| Crystal | Symmetry | Method | Remark | Result |
|---|---|---|---|---|
| hafnium dodecaboride | #225 | r2SCAN+rVV10 | - | cell volume (Z = 4) 399.9 Å³ |
| Nb1 O3 Pb1 | #221 | AM05 | - | cell volume 66.92 Å³; number of atoms in the cell 5 |
| I2 O4 Pb3 Se1 | #38 | DFT-PBEsol | - | cell volume 427.7 Å³; number of formula units Z 2 |
| N6 Ta3 Ti1 | #8 | DFT-r2SCAN | - | cell volume (Z = 2) 236.0 Å³ |
| Al1 Ga1 Sc6 Si4 | #12 | DFT-PBEsol | - | cell volume 437.2 Å³; number of formula units Z 2 |
| chalcopyrite BeCN2 | - | MACE-MPA-0 (machine-learned potential) | - | cell volume (16 atoms) 98.29 Å³ |
| Al1 Ga1 Pd1 | #107 | DFT-r2SCAN | - | cell volume (Z = 2) 89.88 Å³ |
| Fe1 Pt1 | #187 | DFT-PBEsol | - | cell volume 26.99 Å³; number of atoms in the cell 2; volume per atom 13.50 Å³ |
| C2 Lu1 Ni1 | #38 | DFT-r2SCAN | - | cell volume 91.36 Å³; number of formula units Z 2 |
| FeSi-type ruthenium monosilicide | #198 | MACE-MPA-0 (machine-learned potential) | - | cell volume (8 atoms) 105.3 Å³ |
| Al5 Mn6 Ti1 | #71 | DFT-r2SCAN | - | cell volume (24 atoms) 308.6 Å³; volume per atom 12.86 Å³ |
| C2 Mo1 Ta1 | #160 | SevenNet-0 (machine-learned potential) | - | cell volume (hexagonal axes) 133.4 Å³; number of formula units Z 3 |
| Ba2 La1 Ru6 Sb6 | #69 | DFT-PBEsol | doubtful: it relaxed to a cell whose proportions differ from the given one's by over 8% | cell volume 1357 Å³; number of atoms in the cell 60; volume per atom 22.62 Å³ |
| Au3 Cu1 Mn2 | #65 | DFT-PBEsol | - | cell volume (Z = 2) 181.0 Å³ |
| TiWSi4 | C2/m | PET-OMat-S (machine-learned potential) | - | cell volume 344.6 Å³; number of formula units Z 4; volume per atom 14.36 Å³ |
| As4 Ga3 In2 Sb1 | #8 | PET-MAD-S 1.6 (machine-learned potential) | - | cell volume 522.4 Å³; number of atoms in the cell 20 |
| LiCuSc2Te4 | I-42m | DFT (LDA) | - | cell volume (Z = 2) 476.9 Å³; volume per atom 29.81 Å³ |
| Br1 Nb1 Se1 | #44 | r2SCAN+rVV10 | - | cell volume (Z = 8) 568.6 Å³ |
| Fe7 Ga16 Ti6 | #139 | DFT-PBE | - | cell volume 852.0 Å³; number of formula units Z 2; volume per atom 14.69 Å³ |
| YIrAl | P-62m | DFT-r2SCAN | - | cell volume (9 atoms) 171.7 Å³ |
| L21 TbAu2In | - | MACE-MPA-0 (machine-learned potential) | - | cell volume 345.9 Å³; number of atoms in the cell 16; volume per atom 21.62 Å³ |
| hafnium zirconate | #7 | DFT-PBEsol | - | cell volume 133.4 Å³; number of atoms in the cell 12 |
| CaYHf8C3N7 | P2/m | DFT-r2SCAN | - | cell volume (Z = 1) 247.0 Å³ |
| Ge1 O2 Sr2 Te2 | #12 | DFT-PBEsol | - | cell volume 316.1 Å³; number of formula units Z 2 |